DFT results

compound	symmetry	case	method	remark	Seebeck coefficient S at T = 900 K and doping concentration 1e+18 cm⁻³ [uV/K]	Seebeck coefficient S at T = 900 K and doping concentration 1e+19 cm⁻³ [uV/K]	Seebeck coefficient S at T = 900 K and doping concentration 1e+20 cm⁻³ [uV/K]	Seebeck coefficient S at T = 900 K and doping concentration 1e+21 cm⁻³ [uV/K]
SnZnCu₂Te₂Se₂	Fmm2, #42	negative charge carriers (e⁻)	r2SCAN + SOC	The undoped crystal's own electrons and holes change the coefficient by 10 μV/K or more up to 10²⁰ per cm³ at 300 K, up to 10²⁰ at 600 K and up to 10²⁰ at 900 K, and the second set's often at heavier doping and lower temperature too. Those values, of which some even have their sign reversed, hang on the overlap, and on giving electrons and holes the same relaxation time. r2SCAN can close a real gap. HSE06 gives these bands a gap of 0.19 eV	7	3	-40	-65
Ga₂HgSe₂	R3̄m, #166	free holes	HSE06 + SOC	-	634	436	249	124